First-principles data

| crystal | symmetry | case | method | remark | result |
|---|---|---|---|---|---|
| Zr2Ni | C2/m | - | r2SCAN | - | Fermi-level DOS projected onto Zr 4d orbitals (per eV per Zr atom) 0.96; Fermi-level DOS projected onto Ni 3d orbitals (per eV per Ni atom) 0.39 |
| C6H12N2Te4Sn | C2/c | - | r²SCAN+rVV10 | without LO-TO splitting | maximum zone-center phonon frequency (no LO-TO splitting) 3129 1/cm |
| Li3Co3MnO8 | C2/m | - | r²SCAN+U | - | EFG tensor eigenvalue Vzz for Mn 2.23 ×10²¹ V/m²; electric field gradient asymmetry η at the manganese nucleus 0.67; magnitude of the Mn quadrupole coupling constant 17.8 MHz; highest-frequency Mn NQR line 4.97 MHz |
| GdYZn2As2O2 | P4mm | - | r2SCAN | - | conduction-band effective mass 0.41 m0 |
| HfAuZn2 | P4/mmm | - | r2SCAN | - | L* (CIELAB colour) 77; CIE 1976 a* coordinate 4; b* coordinate in CIELAB colour space 11; C* (CIELAB color) 11 |
| KSrCuBr4 | P21/m | - | r²SCAN+rVV10 | - | electron effective mass along c 0.32 m0; electron effective mass along b 0.35 m0; effective electron mass along a* 0.39 m0 |
| Ba3Sr2Si2N6 | C2/c | electrons | r²SCAN with spin–orbit coupling | - | S (600 K, doping 1e+18 cm⁻³) -503 μV/K; S (600 K, doping 1e+19 cm⁻³) -307 μV/K; S (600 K, doping 1e+20 cm⁻³) -130 μV/K; S (600 K, doping 1e+21 cm⁻³) -48 μV/K |
| Fe4Ni5Zn | Pmmm | - | r2SCAN | - | μ0M 1.50 T; spin polarisation at the Fermi level -47 % |
| Sc4NiPd2 | R-3m | - | r2SCAN | - | ε2 at 3 eV excluding the intraband (Drude) term 8.8; ε2 at 5 eV excluding the intraband (Drude) term 7.5 |
| scheelite-type BaMoO4 | I41/a | interstitial H, in the growth that favours it most | r²SCAN with HSE06 band edges | further charges may be stable | formation energy in the +1 charge state with the Fermi level at the valence band maximum -2.02 eV; formation energy in the 0 charge state with the Fermi level at the valence band maximum 2.35 eV; formation energy in the -1 charge state with the Fermi level at the valence band maximum 6.62 eV |
| Hg2GeS | R3m | - | r²SCAN+rVV10 | - | mean Bader atomic volume of mercury 29.2 Å^3; mean Bader atomic volume of germanium 19.2 Å^3; mean Bader atomic volume of sulfur 23.9 Å^3 |
| Bi2Cu5B4O14 | P-1 | at 300 K | r2SCAN | - | ω at 50% κph accumulation (100 nm grains) 55 1/cm |
| Au2O(SeO3)2 | Pba2 | N on O's site, site 4c at 0.12 0.62 0.36, in equilibrium with the phases into which the crystal would decompose | r²SCAN+rVV10 with HSE06 band edges | - | midgap formation energy 4.43 eV |
| Zn2GeAs4 | Pnma | for T = 300 K | r2SCAN | - | κL,a 4.1 W/(m·K); phonon thermal conductivity along b 5.6 W/(m·K); LTC along the c-axis 4.7 W/(m·K) |
| Ag2Au9Zn4 | P-3m1 | - | r2SCAN | - | L* (CIELAB colour) 93; CIE 1976 a* coordinate -3; b* coordinate in CIELAB colour space 8; C* (CIELAB color) 9 |
| RhGaS | Pmn21 | ε_[010] = -2%, uniaxial | PBEsol | - | lowest zone-center optical phonon frequency (negative if imaginary) 85.93 1/cm |
| Ba2AuCu | Fm-3m | fixed Ca2AuCu cell | vdW-DF-cx | - | mean density of states in a window of roughly ±0.2 eV centred on EF 0.738 states/eV per atom; average Fermi velocity 5.430 10⁵ m/s |
| alpha-Bi | - | mobile electrons | r²SCAN with spin–orbit coupling | The undoped crystal's own electrons and holes change the coefficient by 10 μV/K or more up to 10¹⁹ per cm³ at 300 K, up to 10¹⁹ at 600 K and up to 10²⁰ at 900 K, and the second set's often at heavier doping and lower temperature too. Those values hang on the overlap, and on giving electrons and holes the same relaxation time. r2SCAN can close a real gap. HSE06 gives these bands no gap | S (300 K, doping 1e+18 cm⁻³) -82 μV/K; S (300 K, doping 1e+19 cm⁻³) -89 μV/K; S (300 K, doping 1e+20 cm⁻³) -43 μV/K; S (300 K, doping 1e+21 cm⁻³) -43 μV/K |
| pseudowollastonite-type BaGeO3 | C2/c | - | HSE06 | - | volume per atom 18 Å^3/atom |
| Sn2OFBr | Cmme | - | r2SCAN | - | conduction-band effective mass 0.33 m0 |
| Nb3S4 | P63/m | - | r2SCAN | - | R(450 nm) 42 %; R(550 nm) 43 %; R(633 nm) 39 %; R(650 nm) 39 % |
| Ba5Nb4O15 | P-3m1 | holes | r²SCAN with spin–orbit coupling | The holes are so heavy that they may hop rather than move in bands, which the calculation assumes | S (300 K, doping 1e+18 cm⁻³) 772 μV/K; S (300 K, doping 1e+19 cm⁻³) 574 μV/K; S (300 K, doping 1e+20 cm⁻³) 375 μV/K; S (300 K, doping 1e+21 cm⁻³) 178 μV/K |
| WMoS3Se | C2/m | sheet, 1 layer | r²SCAN+D3(BJ) | - | energy of cleavage 0.5 J m-2 |
| Na2AuGaF6 | C2/m | - | PET-MAD-S 1.6 (machine-learned potential) | - | volume per atom 14 Å^3/atom |
| Na2LiH2At | I4/mmm | - | HSE06 | doubtful: it includes the strain energy of another functional's geometry | E_mix (ref. Na3H2At and Li3H2At, both I4/mmm) -5.223 meV atom⁻¹ |
| K4BaP2S8 | Ibam | - | r²SCAN with spin–orbit coupling | - | valence-band spin-splitting energy 0.00 meV; VB spin-splitting coefficient α 0.00 eV Å; energy separation of the spin-split conduction bands 0.00 meV; spin-splitting strength α in the conduction band 0.00 eV Å |
| YCu4Au | F-43m | - | r2SCAN | - | ε2 at 0.5 eV excluding the intraband (Drude) term 152; ε2 at 0.75 eV excluding the intraband (Drude) term 53; ε2 at 1 eV excluding the intraband (Drude) term 18; ε2 at 1.25 eV excluding the intraband (Drude) term 6.9; ε2 at 1.5 eV excluding the intraband (Drude) term 6.5; ε2 at 2 eV excluding the intraband (Drude) term 14 |
| BaAl2HfO6 | P4/mmm | - | TASK | - | computed VBM–CBM gap 3.1 eV |
| LaGa(PO4)2 | P-3 | - | r2SCAN | - | ΔEf -2.8 eV/atom |
| BaSn2O3 | C2/c | - | r2SCAN | - | elastic constant C44 19.3 GPa; elastic constant C55 18.9 GPa; elastic constant C66 12.2 GPa; elastic constant C15 -7.3 GPa; elastic constant C25 -3.0 GPa; elastic constant C35 -6.4 GPa |
| WRe9Ru2Os3 | P-62m | - | r2SCAN | - | net spin moment 0.0 μB/atom |
| MgInSb | Pnma | - | r²SCAN+rVV10 | - | n(In 5s) per atom summed over filled states 1.6; centroid of the occupied In 5s PDOS (E_VBM = 0) -4.45 eV; n(In 5p) per atom summed over filled states 1.7; n(Sb 5s) per atom summed over filled states 1.7; centroid of the occupied Sb 5s PDOS (E_VBM = 0) -9.47 eV; n(Sb 5p) per atom summed over filled states 4.3 |